Simulation summary

According to r2SCAN+U, CaMnO2 in P4/mmm has a spacing between the uppermost valence band and the next one of like spin of 0.00 eV.
At the r²SCAN level, Sr3PuRe2N8 in P-3m1 shows a conduction-band effective mass parallel to the ab plane of 10 m0 and an electron effective mass along [001] of 7.6 m0.
At the r2SCAN+rVV10 shifted to the HSE06 gap level, Sr2ScInTe5 in Cmc21 shows a calculated excess of the optical onset over the energy gap of 0.15 eV, a threshold energy for direct absorption of 10 per micrometer of 2.44 eV, a direct absorption coefficient at 589 nm of 6.9 per μm and a theoretical maximum power conversion efficiency of a 0.5 μm thick solar cell from direct absorption of 25.7 %.
At the r2SCAN shifted to the HSE06 gap level, Na2Np2HfS6 in C2/m shows a n(0) of 2.61, an optical permittivity ε_opt of 6.83, a n(589 nm) of 2.69, a double refraction at long wavelengths of 0.642, a 589 nm birefringence of 0.651 and a threshold energy for direct absorption of 1 per micrometer of 1.62 eV.
According to r²SCAN, MgTa2O6 in Pmn21 has a stiffness coefficient c44 of 93.4 GPa, a stiffness coefficient c55 of 76.2 GPa and a stiffness coefficient c66 of 70.6 GPa.
According to r²SCAN, YHfCo2 in P4/mmm has a principal EFG component Vzz at the Co site of -0.11 ×10²¹ V/m², a Co-site field-gradient asymmetry parameter of 0.00, a magnitude of the Co quadrupole coupling constant of 1.08 MHz and a max. NQR freq. (Co) of 0.231 MHz.
According to vdW-DF-cx, cubic AlN in F-43m (at 6 gigapascals) has an electron effective mass m* of 0.36 m0.
According to r²SCAN, Ca2PdPt3Sb4 in P-4m2 has a number of electrons in occupied 5p states per Sb atom of 3.6 and a Sb 5p-band center vs. EF (occupied states) of -3.88 eV.
At the r²SCAN level, IrPdZn4 in C2/m shows a shear elastic modulus of 47.9 GPa, a tensile modulus of 130 GPa, a Poisson ratio (ν) of 0.36, a density of 11.2 g/cm^3, an incompressibility K of 154 GPa and a universal elastic anisotropy (AU) of 1.6.
At the PET-OMat-S (machine-learned potential) level, Y2Mn3CoGa4 in P-4m2 (remark: not the ground state) shows a lowest optical phonon frequency at Γ (imaginary shown as negative) of 61.30 cm^-1.
At the r²SCAN level, Mo12NiAl3 in Pmmm shows a colour parameter L* of 82, a CIELAB a* of 0.00, a CIELAB b* (+ yellow, − blue) of 1 and a metric chroma C*ab of 1.
According to r²SCAN, LaPd4Cu in Cmmm has a distance between the nearest palladium and copper atoms of 2.59 angstrom and a distance between the nearest lanthanum and palladium atoms of 2.98 angstrom.